DFT results

| formula | symmetry | system | functional | result |
|---|---|---|---|---|
| SrFe4P12 skutterudite | - | - | r2SCAN | number of 3d electrons per iron atom in filled states 7.1; Fe 3d-band center vs. EF (occupied states) -1.50 eV; number of 3p electrons per phosphorus atom in filled states 3.5; P 3p-band center vs. EF (occupied states) -3.93 eV |
| zirconium rhodium silicide (Zr3Rh7Si4) | C2/m, No. 12 | - | r2SCAN | real part ε1 of the complex permittivity for 633 nm light 3.9; imaginary permittivity ε″ at 633 nm 25 |
| cadmium nickel chloride (CdNiCl4) | C2/m, No. 12 | - | r2SCAN+U+rVV10 | electron effective mass me* along the b direction 2.4 m0; electron effective mass along the a axis 42 m0 |
| calcium magnesium hydride (Ca2MgH6) | P-3m1, No. 164 | - | LDA | volume 9.7 Å³/atom |
| tantalum ruthenium arsenide (TaRuAs) | P-6m2, No. 187 | - | r2SCAN | number of 5d electrons per tantalum atom in filled states 4.0; Ta 5d-band center vs. EF (occupied states) -3.05 eV; number of 4d electrons per ruthenium atom in filled states 7.3; Ru 4d-band center vs. EF (occupied states) -2.99 eV; number of 4s electrons per arsenic atom in filled states 1.5; As 4s-band center vs. EF (occupied states) -12.68 eV |
| Sc2Co5GeB2 | P4/mbm, No. 127 | - | r2SCAN | orbital-resolved DOS at EF for Sc 3d (eV⁻¹ per Sc atom) 0.14; orbital-resolved DOS at EF for Co 3d (eV⁻¹ per Co atom) 0.34; orbital-resolved DOS at EF for Ge 4s (eV⁻¹ per Ge atom) 0.016; orbital-resolved DOS at EF for Ge 4p (eV⁻¹ per Ge atom) 0.12; orbital-resolved DOS at EF for B 2p (eV⁻¹ per B atom) 0.093 |
| HoCrO4F | C2/m | - | r2SCAN | minimum Cr–O interatomic distance 1.61 angstrom; minimum Ho–F interatomic distance 2.16 angstrom |
| rubidium manganese selenide (RbMn5Se8) | C2/m, No. 12 | - | HSE06 | theoretical band gap in one spin channel 2.20 eV |
| lanthanum ruthenium carbide (LaRuC2) | Amm2, No. 38 | - | r2SCAN | volume 15.2 Å³/atom |
| Mg-Hf-Pd compound Mg2HfPd3 | P4/mmm, No. 123 | - | r2SCAN | interband contribution to ε2 at 3 eV 7.3; interband contribution to ε2 at 5 eV 8.0 |
| β-silver bismuth selenide | - | Pb_Bi defect | r2SCAN with HSE06 band edges | acceptor level (0/-) above Ev 0.00 eV; acceptor level (0/-) below Ec 0.72 eV |
| calcium cobalt nitride (Ca7CoN6) | Pbcn, No. 60 | - | r2SCAN | Vzz(Co) -1.68 ×10²¹ V/m²; EFG asymmetry parameter η at the Co site 0.91; unsigned quadrupole coupling constant (QCC) of Co 17.1 MHz; Co NQR frequency ν_NQR (highest line) 3.34 MHz |